{"compound": "La2MgAg2", "space_group": "Immm", "method": "DFT (r2SCAN)", "mass per unit volume [g/cm³]": 6.35, "energy relative to competing phases [meV/atom]": 22, "cohesive energy per atom [eV/atom]": 3.31, "total density of states (TDOS) at EF [per eV per atom]": 0.78}
{"compound": "ScRu2", "space_group": "No. 194", "method": "DFT (PBE)", "cell length a [Å]": 5.132, "cell parameter along the c axis [Å]": 8.628, "experiment": "a = 5.195, c = 8.525 Å (MgZn2 type (C14))"}
{"compound": "BiCl2F", "space_group": "No. 62", "method": "DFT (r2SCAN)", "electronic dielectric constant": 4.64}
{"compound": "Mg3NF3", "space_group": "No. 221", "system": "+2.4% biaxial strain in the (111) plane", "method": "DFT (PBEsol)", "lowest optical phonon frequency at Γ (imaginary shown as negative) [cm-1]": 182.7, "lattice thermal conductivity at 300 K, averaged over x, y and z [W m-1 K-1]": 12.93, "phonon thermal conductivity perpendicular to the c-axis at 300 K [W m-1 K-1]": 12.70, "phonon thermal conductivity along the c-axis at 300 K [W m-1 K-1]": 13.37, "κl,avg (300 K, no isotope scattering) [W m-1 K-1]": 13.14}
{"compound": "PtCoNiAl3", "space_group": "No. 99", "method": "DFT (PBE)", "average DOS within approximately ±0.2 eV of the Fermi level [states/eV per atom]": 0.511}
{"compound": "RbKLaNbO5", "space_group": "No. 129", "method": "DFT (r2SCAN)", "E_f [eV/atom]": -2.89}
{"compound": "Ra2AuPb", "space_group": "No. 225", "method": "DFT (r2SCAN)", "maximum local magnetic moment [Bohr magnetons]": 0.50, "magnetization [T]": 0.07, "abs((N_↑ − N_↓)/(N_↑ + N_↓)) at EF [%]": 67, "energy of the lowest non-ferromagnetic order relative to the ferromagnetic state [meV per magnetic atom]": 36}
{"compound": "Ni2TeO6", "space_group": "No. 162", "method": "DFT (r2SCAN)", "magnetization M [Bohr magnetons per atom]": 0.00}